We ran PBEsol on Ca3Sn2O7 in I4/mmm and found that its computed direct gap Eg,dir is 2.873 eV.
We ran r2SCAN+rVV10 on Ru(0001) on a MoO₃(100) (molybdite type) substrate and found that its interfacial distance is 1.94 Å.
We ran r²SCAN on t-zirconium oxide (at 300 kelvin) and found that its median mean free path (MFP) of heat-conducting phonons is 3.0 nm, its thermal-conductivity-weighted median phonon group velocity is 4.1 km/s and its τ_median of heat-conducting phonons is 0.90 ps.
We ran vdW-DF-C09 on chalcopyrite magnesium germanium phosphide (remark: doubtful: it includes the strain energy of another functional's geometry) and found that its E_f is -0.3 eV/atom.
We ran r²SCAN on half-Heusler HfRhAs and found that its conduction-band Fröhlich electron–phonon coupling constant is 0.160, its electron polaron binding energy Ep is 4.7 meV, its polaron-renormalized electron effective mass is 0.24 mₑ, its hole Fröhlich coupling constant is 0.218, its polaron binding energy Ep (holes) is 6.4 meV and its polaron mass for holes is 0.42 mₑ.
We ran r²SCAN on Hf₄NiN₂ in No. 63 and found that its free-carrier plasma energy without interband screening is 3.39 eV, its minimum principal-axis bare plasma energy ħω_p,min is 2.29 eV, its energy of the lowest plasmon mode is 18.70 eV, its solar energy absorption of an opaque layer is 49 %, its daylight transmittance of a 10 nm film is 34 % and its width of the photon-energy range with hyperbolic dispersion is 0.00 eV.
When TaY on amorphous HfO2 is calculated with r2SCAN with HSE06 band edges (remark: a learned potential made the glass; doubtful), the Schottky barrier to the valence band is 4.562 eV.
When CsSc₃(SeO₃)₂F₆ in No. 164 is calculated with r²SCAN, the mn* parallel to the (001) plane is 1.4 mₑ and the electron effective mass along the c axis is 4.7 mₑ.
When LiTlSnBr₄ in No. 11 is calculated with r2SCAN+rVV10, the Li-site Vzz is -0.021 ×10²¹ V/m², the quadrupole asymmetry parameter for lithium is 0.07, the size of the Li NMR quadrupolar coupling CQ is 0.021 MHz, the frequency of the uppermost Li NQR line is 0.010 MHz, the Tl-site Vzz is -9.32 ×10²¹ V/m² and the quadrupole asymmetry parameter for thallium is 0.40.
When La₄AuAsS₂ in No. 10 is calculated with r2SCAN+rVV10, the Im ε_inter at ħω = 3 eV is 4.9 and the Im ε_inter at ħω = 5 eV is 6.5.
We ran r2SCAN with HSE06 band edges on Mg substituting for Al in wurtzite aluminum arsenide and found that its acceptor level (0/1-) above Ev is 0.09 eV and its acceptor level (0/1-) below Ec is 2.30 eV.
We ran r²SCAN on iridium(IV) sulfide in No. 62 (at 600 kelvin) and found that its phononic part of the thermal conductivity is 11 W/(m·K), its isotopically pure κph is 11 W/(m·K), its lattice thermal conductivity at a grain size of 100 nm is 7.1 W/(m·K), its lattice heat diffusivity is 4.8 mm²/s, its isochoric heat capacity per unit volume is 2.36 MJ/(m³ K) and its heat-capacity-weighted mean anharmonic linewidth relative to frequency (%) is 0.82.
We ran r2SCAN+rVV10 on Tl₂Sc₂TeS₆ in No. 12 (at 300 kelvin) and found that its median mean free path (MFP) of heat-conducting phonons is 5.2 nm, its thermal-conductivity-weighted median phonon group velocity is 1.7 km/s and its τ_median of heat-conducting phonons is 2.7 ps.
When LiRhS2 in R-3m is calculated with r²SCAN, the E_f is -0.9 eV/atom.
We ran r²SCAN on La4PtAu3 in Pmm2 and found that its elastic stiffness constant C44 is 24.7 GPa, its elastic stiffness constant C55 is 7.4 GPa and its elastic stiffness constant C66 is 22.9 GPa.
We ran r2SCAN+U on Ba3ZrV2O9 in C2 and found that its elastic stiffness constant C11 is 276 GPa, its elastic stiffness constant C12 is 64.0 GPa, its elastic stiffness constant C13 is 61.2 GPa, its elastic stiffness constant C22 is 250 GPa, its elastic stiffness constant C23 is 55.0 GPa and its elastic stiffness constant C33 is 271 GPa.